First-principles data

RuAsTe in P21/c by r²SCAN+rVV10 -> largest Brillouin figure n⁷p²/ρv 2218 10⁻⁹ m² s/kg, change of the mean refractive index with pressure -14.05 10⁻³ per GPa, largest stress-optic coefficient 28.25 per TPa, largest acousto-optic figure of merit for longitudinal sound 59.84 10⁻¹⁵ s³/kg